Cu6OF11 [P1] was studied in r2SCAN, where its bandgap pressure coefficient α_P equals -14.8 meV/GPa, its calculated bandgap volume deformation potential α_V equals 1.36 eV, its d ln μ/d ln V of the magnetic moment μ equals 0.13 and its bulk modulus (K) equals 91.6 GPa.